DFT results

* Rb2SnSe2O8 (R-3m): revTPSS unit cell volume (hexagonal axes) 639.3 Å³, number of atoms in the cell 39, volume per atom 16.39 Å³
* Ti4Co2Al3Ga3 (I4/mmm): SOGGA (remark: doubtful) unit cell volume 335.0 Å³, number of formula units Z 2
* Ba2Ru2AsP (Imma): r²SCAN+SOC unit cell volume 679.9 Å³, number of formula units Z 4
* CsSnI3 (Pnma): RPBE unit cell volume (20 atoms) 1049 Å³
* WMo3S5Se3 (Pm): r²SCAN+rVV10 unit cell volume 229.7 Å³, number of atoms in the cell 12, volume per atom 19.14 Å³
* BeCu2SnS4 (I-42m): r²SCAN+SOC unit cell volume 292.9 Å³, number of atoms in the cell 16
* Cd5S2SeTe2 (R3m): PET-OMat-S (machine-learned potential) unit cell volume (hexagonal axes) 923.3 Å³, number of formula units Z 3
* Be2VO3F3 (P21): DFT (r2SCAN) unit cell volume (Z = 2) 224.6 Å³
* Si (C2/m): DFT (PBEsol) unit cell volume 334.3 Å³, number of atoms in the cell 16
* defect chalcopyrite CdAl2Te4 (I-4): PBE+D3(BJ) unit cell volume 448.7 Å³, number of atoms in the cell 14
* Y4Sn2N (I4/mmm): DFT (r2SCAN) unit cell volume (Z = 2) 351.7 Å³
* TlAgV2O6 (C2/c): DFT (r2SCAN) unit cell volume (40 atoms) 621.2 Å³
* CsCuO (I41/acd): r²SCAN+U unit cell volume (Z = 16) 1167 Å³
* Ca2Ag2Al (Immm): DFT (PBEsol) unit cell volume (Z = 2) 233.0 Å³
* In5Ga3 (Pmmm): DFT (PBEsol) unit cell volume 181.5 Å³, number of formula units Z 1
* Ca3In2O6 (I4/mmm): DFT (PBEsol) unit cell volume 317.4 Å³, number of atoms in the cell 22
* Cs6KNaS4 (I-42m): BEEF-vdW unit cell volume (24 atoms) 1050 Å³
* chalcopyrite LiGaTe2: DFT (PBEsol) unit cell volume (16 atoms) 469.7 Å³
* MgZnF2 (R-3m): PET-MAD-S 1.6 (machine-learned potential) unit cell volume (hexagonal axes) 191.1 Å³, number of formula units Z 3
* Gd3LuAs4 (Pm-3m): DFT (r2SCAN) unit cell volume 198.9 Å³, number of atoms in the cell 8
* GaAlN2 (Cm): DFT (PBE) unit cell volume 268.6 Å³, number of formula units Z 6
* MgZnS2 (Cc): DFT (r2SCAN) unit cell volume 673.0 Å³, number of formula units Z 8
* Pd3Al7 (Im-3m): TM unit cell volume 656.0 Å³, number of formula units Z 4, volume per atom 16.40 Å³
* TiV3Si2C6 (P3m1): DFT (PBEsol) unit cell volume (12 atoms) 135.0 Å³
* Sc2InS (C2/m): MACE-MPA-0 (machine-learned potential) unit cell volume (8 atoms) 168.6 Å³, volume per atom 21.07 Å³
* Pd4PtNi5 (C2/m): DFT (PBEsol) unit cell volume 253.3 Å³, number of formula units Z 2
* PtCo4Al5 (P4/m): DFT (r2SCAN) (remark: doubtful) unit cell volume 119.8 Å³, number of atoms in the cell 10
* TiCu2Al (P63/mmc): PET-OMat-S (machine-learned potential) unit cell volume 113.0 Å³, number of formula units Z 2, volume per atom 14.12 Å³
* ZrHfGe2Si2 (C2): DFT (PBEsol) unit cell volume 200.1 Å³, number of formula units Z 2, volume per atom 16.68 Å³
* wurtzite ZnO (P63mc): DFT (PBE) unit cell volume (Z = 2) 49.69 Å³, volume per atom 12.42 Å³
* BaPb (Cmcm): r²SCAN+rVV10 unit cell volume (8 atoms) 326.2 Å³
* MgY2Cu (P4mm): DFT (r2SCAN) unit cell volume (Z = 1) 97.58 Å³, volume per atom 24.39 Å³